Calculated properties

- Er2Ru3Si5 (Ibam, No. 72): r2SCAN conventional cell volume (Z = 4) 638.8 Å³
- tetrafluorobenzoquinone (C6O2F4) (P2_1/c, No. 14): r²SCAN+rVV10 cell volume (24 atoms) 275.3 Å³
- carbon dioxide (CO2) (Pnma, No. 62): HSE06+D3 (remark: doubtful: two programs disagree under rVV10) unit cell volume 183.7 Å³, number of atoms in the cell 12
- MgNi4Sb (F-43m, No. 216): LDA cell volume (Z = 4) 304.3 Å³
- Al2RuVO6 (R3): r²SCAN+U unit cell volume (hexagonal axes, Z = 24) 2234 Å³
- PtPdCuGa (P4mm): PET-OMAD-S (machine-learned potential) cell volume V 54.71 Å³, number of formula units Z 1
- CuO (P42/mmc): r²SCAN+rVV10 volume of the unit cell 42.60 Å³, number of formula units Z 2
- wurtzite CdSe (P63mc): r2SCAN volume of the conventional unit cell 115.7 Å³, number of atoms in the cell 4, volume per atom 28.93 Å³
- SrBiS2F (P4/nmm, No. 129): SevenNet-l3i5+D3(BJ) (machine-learned potential) unit cell volume (Z = 2) 225.1 Å³, volume per atom 22.51 Å³
- CuBeInS3 (P61): r2SCAN unit-cell volume 669.6 Å³, number of atoms in the cell 36, volume per atom 18.60 Å³
- LiMgAuSn (F-43m): PBE volume of the unit cell 301.1 Å³, number of formula units Z 4
- InScNAs (P3m1, No. 156): LDA conventional cell volume (Z = 1) 78.46 Å³
- Pb2V3O9 (Cc, No. 9): r²SCAN+U cell volume (56 atoms) 766.1 Å³
- Ga3AlP2Sb2 (Pmm2, No. 25): LDA unit cell volume 188.9 Å³, number of formula units Z 1
- eta-Cu2In: optB86b-vdW conventional cell volume 90.78 Å³, number of atoms in the cell 6
- YScIn2N4 (P2/m, No. 10): vdW-DF-C09 unit cell volume (8 atoms) 102.6 Å³
- Ti4Mo3 (Cm, No. 8): PET-MAD-S 1.6 (machine-learned potential) conventional cell volume (Z = 2) 230.1 Å³
- ScHfRuNi (F-43m, No. 216): r²SCAN+rVV10 conventional cell volume 256.4 Å³, number of formula units Z 4
- CuScSeTe (R3m, No. 160): LDA unit cell volume (hexagonal axes, 12 atoms) 305.7 Å³
- Ba6ZrO8 (Fm-3m, No. 225): r2SCAN cell volume V (60 atoms) 1251 Å³
- Pd2AuH2 (I4/mmm, No. 139): r2SCAN unit-cell volume 108.1 Å³, number of formula units Z 2
- TiNbI6 (C2/m, No. 12): r²SCAN+D3(BJ) cell volume V 566.6 Å³, number of formula units Z 2
- CuMgBeAlS4 (Pc): r2SCAN unit cell volume (16 atoms) 293.1 Å³, volume per atom 18.32 Å³
- Na2AgAuTe2 (Ama2, No. 40): PET-OMat-S (machine-learned potential) cell volume V (48 atoms) 1324 Å³